TiFe₂Pd₉ (space group P4/mmm); r²SCAN; field gradient Vzz (Ti): -0.29 ×10²¹ V/m²; field gradient's asymmetry (Ti): 0.00; quadrupole coupling size (Ti): 1.76 MHz; highest NQR line (Ti): 0.376 MHz; field gradient Vzz (Fe): 0.44 ×10²¹ V/m²; field gradient's asymmetry (Fe): 0.00
ScPd₅Sn (space group P4/mmm); r²SCAN; plasma frequency: 4.13 eV; rms Fermi velocity: 7.32 ×10⁵ m/s; resistivity times mean free path: 22.1 ×10⁻¹⁶ Ω m²; lowest plasma frequency: 4.12 eV; highest plasma frequency: 4.17 eV; resistivity times mean free path along best axis: 21.4 ×10⁻¹⁶ Ω m²
xenotime TmPO₄; revPBE (remark: the highest polar mode's); TO phonon at Γ: 1003 cm⁻¹
VWP₄ (space group Cm); r²SCAN; formation energy: -0.53 eV per atom